orthorhombic ordered Cd₀.₂₅Hg₀.₇₅S₀.₇₅Te₀.₂₅ in Pmm2 was studied in GGA-PBEsol, where its volume of the unit cell equals 176.9 Å³ and its number of atoms in the cell equals 8.
Within r2SCAN+U, cubic LiTl₂MoF₆ in Fm-3m is found to have a unit-cell volume (40 atoms) of 584.4 Å³ and a volume per atom of 14.61 Å³.
Within r²SCAN, tetragonal TlDyF₄ in P4/mmm is found to have a unit cell volume (6 atoms) of 97.32 Å³.
pyrite-type PtP₂ in Pa-3 was studied in r²SCAN, where its unit cell volume (Z = 4) equals 187.7 Å³.
Within DFT-LDA, trigonal ZrS₂ in P-3m1 is found to have a cell volume (Z = 1) of 62.75 Å³.
Within PET-MAD-S 1.6 (machine-learned potential), monoclinic Sn₅Si₃ in Cm is found to have a cell volume of 468.7 Å³ and a number of formula units Z of 2.
Within PET-OMat-S (machine-learned potential), orthorhombic Fe₃Ni in Cmmm is found to have a conventional cell volume (8 atoms) of 91.25 Å³.
Within r²SCAN, tetragonal CaMo₂Al₄H in I4/mmm is found to have a unit cell volume (Z = 2) of 245.4 Å³.
Pb3Ta3C4Ge2 in P3m1 was studied in rev-vdW-DF2, where its unit-cell volume (Z = 1) equals 236.7 Å³.
Within mBEEF, cubic TaNbMoRh in F-43m is found to have a cell volume V of 254.2 Å³ and a number of atoms in the cell of 16.
orthorhombic RuNi₃Cu₄ in Cmm2 was studied in CHGNet 0.3.0 (machine-learned potential), where its cell volume V (Z = 2) equals 188.5 Å³.
hexagonal BaGe₃ in P6₃/mmc was studied in r²SCAN, where its volume of the unit cell equals 208.5 Å³ and its number of atoms in the cell equals 8.